| Compound | Symmetry | Case | Theory | Remark | Result | experiment |
|---|---|---|---|---|---|---|
| Ga1 N2 S1 Ti4 | No. 187 | same cell size and shape as Ti₄GaC₂S | DFT-HSE06 | - | electronic density of states near the Fermi level (within about 0.2 eV) 0.414 states/eV per atom | - |
| Gd1 O1 S1 | No. 64 | - | DFT-HSE06 | - | computed band gap 2.25 eV | - |
| Y3Si5 on Si(110), with segregated Sb | - | - | DFT-r2SCAN | - | interface energy per unit area 1.00 J m⁻² | - |
| Cr3C | Cmcm | - | DFT-r2SCAN | - | mean atomic volume 10.2 Å3/atom | - |
| HgC₁₂N₆H₈Br₂ | No. 2 | conduction electrons | HSE06 with spin–orbit coupling | - | thermopower S with 1e+18 carriers/cm³ at 600 K -698 μV/K; thermopower S with 1e+19 carriers/cm³ at 600 K -500 μV/K; thermopower S with 1e+20 carriers/cm³ at 600 K -301 μV/K; thermopower S with 1e+21 carriers/cm³ at 600 K -99 μV/K | - |
| La-Th-Co compound LaThCo₄ | No. 160 | - | DFT-r2SCAN | - | highest magnetic moment on any atom 1.56 μB; magnetic polarization J 0.00 T; unsigned degree of spin polarisation at EF 0.00 % | - |
| Bi6 Co1 O16 S2 | No. 5 | - | r2SCAN+U | - | effective hole mass along a direction tilted 6° from the c axis 2.6 mₑ; hole eff. mass (6° from bc-plane normal) 14 mₑ | - |
| Sn-Bi compound Sn₅Bi | No. 191 | - | DFT-r2SCAN | - | interband ε2 at 0.5 eV 118; interband ε2 at 0.75 eV 35; interband ε2 at 1 eV 36; interband ε2 at 1.25 eV 41; interband ε2 at 1.5 eV 30; interband ε2 at 2 eV 20 | - |
| Ag4HgSi2S7 | Cc | - | DFT-r2SCAN | - | 11 component of the elastic stiffness tensor in Voigt notation 82.8 GPa; 12 component of the elastic stiffness tensor in Voigt notation 41.5 GPa; 13 component of the elastic stiffness tensor in Voigt notation 48.8 GPa; 22 component of the elastic stiffness tensor in Voigt notation 66.0 GPa; 23 component of the elastic stiffness tensor in Voigt notation 41.2 GPa; 33 component of the elastic stiffness tensor in Voigt notation 78.5 GPa | - |
| B3 La1 O10 Sr4 | No. 8 | 300 K | DFT-r2SCAN | - | v_median of heat-carrying phonons 2.4 km/s | - |
| molybdenum sulfide MoS₂ | No. 194 | fluorine-for-sulfur substitution (F_S) | DFT-HSE06 | The perfect crystal gains by a distortion that a defect or a carrier set off in another calculation, so it is probably unstable at 0 K, and these numbers are for the undistorted form | (0/+) level relative to the valence band maximum 0.64 eV; donor ionization energy (0/+) 1.11 eV | - |
| lutetium copper germanide Lu₃Cu₄Ge₄ | No. 71 | - | DFT-r2SCAN | - | Cu–Ge nearest-neighbor distance 2.44 angstrom; Lu–Ge nearest-neighbor distance 2.87 angstrom | - |
| MgZrZnIn | Pmmm | - | DFT-r2SCAN | metallic, and in good metals electrons carry most of the heat | K/μ 1.45; longitudinal wave velocity 5.07 km/s; transverse speed of sound 3.03 km/s; average sound velocity 3.36 km/s; Debye temperature 371 K; κph,min 0.85 W m-1 K-1 | - |
| ZrTeSe | P-3m1 | - | rev-vdW-DF2 | - | mean atomic volume 27.6 Å3/atom | - |
| hafnium osmium germanide HfOsGe | No. 189 | (213̄1) facet | DFT-r2SCAN | - | γ_surf 2.18 J m⁻² | - |
| YbCr4Al8 | I4/mmm | - | DFT-r2SCAN | - | Cr-projected spin moment magnitude from a calculation with spin-orbit coupling 2.93 μB | - |
| rock salt NaBr | - | - | B3LYP | - | formation energy per atom -1.80 eV atom⁻¹ | formation enthalpy -361.41 kJ/mol (single crystal, 298.15 K, solution calorimetry) |
| As3 Ga8 Sb5 | No. 6 | neutral gallium vacancy (V_Ga) (site 5 of 8), 32-atom supercell, elemental reference states | DFT-r2SCAN | - | defect formation enthalpy ΔHf 2.25 eV | - |
| Ca2 N3 P1 | No. 64 | - | DFT-r2SCAN | - | per cent change in a-axis length for a unit-cell volume change of 1 per cent 0.31; Δb/b (%) per 1% ΔV/V 0.41; Δc/c (%) per 1% ΔV/V 0.28 | - |
| yttrium iridium nickel phosphide YIrNiP₂ | No. 119 | - | DFT-PBEsol | without LO-TO splitting | ω_max(Γ) 418 cm⁻¹ | - |
| barium hafnium titanium oxide Ba₈HfTi₇O₂₄ | No. 107 | (100) facet, Ba₈O₈ termination above HfTi₇O₁₆, from the bulk band edges | DFT-HSE06 | - | valence band maximum below the vacuum level 3.73 eV | - |
| barium nickel oxide Ba₆Ni₅O₁₅ | No. 155 | - | DFT-r2SCAN | - | lattice parameter a 9.930 angstrom; unit cell dimension c 12.74 angstrom | a = 9.889, c = 12.867 Å |
| B1 Se1 | No. 166 | at p = 4 GPa | DFT (LDA) | - | me* 0.31 mₑ | - |
| Pb₀.₂₃₃Y₀.₇₆₇Te | No. 225 | chemically disordered alloy | r2SCAN+rVV10 | The cell didn't keep the structure that is given, since its atoms moved up to 2.3 Å from their sites, the atoms of one kind of site moved 0.50 Å together and it was strained by 5%, so its values are those of a distorted form | energy of mixing -23.9 meV per atom; regular solution parameter Ω -0.267 eV per shared site; crystallographic density Dx 6.38 g/cm3; V/V_Vegard − 1 5.9 % | - |